{"compound": "Cs₅U₂S₄ICl₈", "space_group": "Immm", "system": "neutral S vacancy, S-rich", "method": "r2SCAN+rVV10", "unrelaxed E_form [eV]": 1.33, "ΔM_net [μB]": 0.0}
{"compound": "EuHfS₃", "space_group": "Pnma", "system": "at 600 K", "method": "r²SCAN", "third- to second-order force ratio F3/F2 in percent at classical thermal displacements": 26, "% of heat-carrying phonon scattering from 4ph processes": 21, "percentage of lattice thermal conductivity from wave-like tunnelling": 20}
{"compound": "CaAgS₂", "space_group": "P4/mmm", "method": "SevenNet-l3i5 (machine-learned potential)", "GH [GPa]": 25.71, "Young's modulus (Voigt–Reuss–Hill average) [GPa]": 68.77, "elastic stiffness constant C11 [GPa]": 110.2, "elastic stiffness constant C12 [GPa]": 69.19, "elastic stiffness constant C13 [GPa]": 34.21, "elastic stiffness constant C33 [GPa]": 138.6}
{"compound": "stannite-type CuZn₂InSe₄", "system": "H interstitial, in the growth that favours it most", "method": "r2SCAN with HSE06 band edges", "remark": "further charges may be stable", "formation energy E_f of the defect with charge +1 for a Fermi level at the top of the valence band [eV]": 0.92, "formation energy E_f of the defect with charge 0 for a Fermi level at the top of the valence band [eV]": 2.24, "formation energy E_f of the defect with charge -1 for a Fermi level at the top of the valence band [eV]": 3.37}
{"compound": "calcium-ferrite-type CaCo₂O₄", "system": "C on the O site, site 4c at 0.3 0.25 0.85, in the growth that favours it most", "method": "r2SCAN with HSE06 band edges", "remark": "further charges may be stable", "formation energy (EF = Eg/2) [eV]": 5.93}
{"compound": "BiCuMg₃₀O₃₂", "space_group": "P4/mmm", "method": "HSE06, with r2SCAN's spin-orbit correction", "calculated photodiode band gap [eV]": 3.20}
{"compound": "Ca₄SiN₄", "space_group": "P2₁/c", "system": "self-trapped hole (STH)", "method": "r²SCAN", "polaron binding energy [eV]": 0.31, "energy level above the valence band maximum [eV]": 0.90, "lattice deformation energy [eV]": 0.59}
{"compound": "Y₆Al₂O", "space_group": "Fm3̄m", "method": "r²SCAN", "largest atom-resolved magnetic moment [μB]": 0.07, "saturation magnetic polarisation Js [T]": 0.00, "magnitude of the spin polarization at the Fermi level [%]": 0.00}
{"compound": "V₆AlSb", "space_group": "Amm2", "method": "r²SCAN", "net spin moment with SOC [μB per formula unit]": 0.83}
{"compound": "amorphous La72Al15Hf13 oxynitride with 41% N", "method": "r²SCAN", "remark": "a learned potential made the glass", "low-frequency dielectric constant": 26.696}
{"compound": "Cu5Ge2", "space_group": "R-3m", "method": "r²SCAN", "interband imaginary permittivity ε″ at 0.5 eV": 92, "interband imaginary permittivity ε″ at 0.75 eV": 29, "interband imaginary permittivity ε″ at 1 eV": 11, "interband imaginary permittivity ε″ at 1.25 eV": 6.1, "interband imaginary permittivity ε″ at 1.5 eV": 3.9, "interband imaginary permittivity ε″ at 2 eV": 2.1}
{"compound": "SrMoAsO6", "space_group": "P312", "system": "(2-1-12) surface, ending in O over O, O and SrMoAs, from the bulk band edges", "method": "HSE", "surface ionization potential (IP) [eV]": 5.92}
{"compound": "Al3BN4", "space_group": "P-43m", "system": "+1% biaxial strain in the (110) plane", "method": "r2SCAN+D4", "static relative permittivity": 9.9}
{"compound": "P21/m HfS3(001) on Pnnm In4Te3(010)", "method": "r2SCAN+rVV10 with HSE06 band edges", "Ev(film) - Ev(substrate) [eV]": -1.96, "Ec(film) - Ec(substrate) [eV]": -0.49}
{"compound": "FeCo3Ge", "space_group": "Cmcm", "method": "Meep, on r2SCAN+rVV10", "wire grid polarizer contrast ratio at 365 nm [dB]": 30.0, "wire-grid polarizer transmittance at 365 nm [%]": 66}
{"compound": "BiIn2GaS6", "space_group": "P21/m", "system": "Pb on Bi's site, in the growth that favours it most", "method": "r2SCAN+rVV10 with HSE06 band edges", "remark": "further charges may be stable", "formation energy E_f of the defect with charge +3 for a Fermi level at the top of the valence band [eV]": -0.42, "formation energy E_f of the defect with charge +2 for a Fermi level at the top of the valence band [eV]": 0.15, "formation energy E_f of the defect with charge +1 for a Fermi level at the top of the valence band [eV]": 0.58, "formation energy E_f of the defect with charge 0 for a Fermi level at the top of the valence band [eV]": 1.38, "formation energy E_f of the defect with charge -1 for a Fermi level at the top of the valence band [eV]": 1.64}
{"compound": "GaAl₃", "space_group": "C2/m", "method": "BEEF-vdW", "calculated energy gap [eV]": 0.00}
{"compound": "Ba₂Sc₂Bi₂S", "space_group": "I4/mmm", "method": "r2SCAN+rVV10", "modulus of the scandium nuclear quadrupole coupling e²Qq/h [MHz]": 28.9, "highest Sc NQR frequency [MHz]": 6.08, "electric field gradient Vzz at Bi [×10²¹ V/m²]": 0.62, "ηQ(Bi)": 0.00, "modulus of the bismuth nuclear quadrupole coupling e²Qq/h [MHz]": 6.34, "highest Bi NQR frequency [MHz]": 1.06}
{"compound": "Sm₂MnN₂", "space_group": "I4/mmm", "method": "r²SCAN", "average volume per atom [A^3/atom]": 16.2}
{"compound": "La₂Pt₆Sn", "space_group": "C2/m", "method": "r²SCAN", "volume-normalised absorption cross-section of a small spherical particle in water over 400–700 nm [μm²/μm³]": 15, "volume-normalised absorption cross-section of a small spherical particle in water over 700–1350 nm [μm²/μm³]": 4.3}
{"compound": "Ca₂AsPO₇", "space_group": "Cm", "system": "p-type conduction", "method": "HSE06 with spin–orbit coupling", "thermoelectric power at 900 K and a carrier density of 1e+18 cm⁻³ [μV/K]": 806, "thermoelectric power at 900 K and a carrier density of 1e+19 cm⁻³ [μV/K]": 607, "thermoelectric power at 900 K and a carrier density of 1e+20 cm⁻³ [μV/K]": 409, "thermoelectric power at 900 K and a carrier density of 1e+21 cm⁻³ [μV/K]": 214}
{"compound": "K₃PrY₂Te₆", "space_group": "C2/m", "method": "r2SCAN+rVV10", "remark": "4f levels left out", "formation energy relative to the convex hull [meV/atom]": 3, "ρ [g/cm3]": 4.65, "SOC-corrected formation energy [eV per atom]": -1.653}
{"compound": "KFeRhSe3", "space_group": "P-1", "method": "r²SCAN", "n-type DOS effective mass [mₑ]": 2.2, "NC (300 K) [per cm³]": 8.3e+19, "energy difference from the first conduction band to the next with the same spin [eV]": 0.18, "hole effective mass [mₑ]": 2.5, "density of states effective mass of holes [mₑ]": 4.1, "effective density of states for holes at room temperature [per cm³]": 2.1e+20}
{"compound": "cubic GaP (110)/cubic SrTiO₃ (110) junction", "method": "r2SCAN+rVV10", "interfacial work of separation [J/m2]": 1.26, "closest atomic contact across the interface [angstrom]": 1.97, "interfacial dipole energy [eV]": 1.72}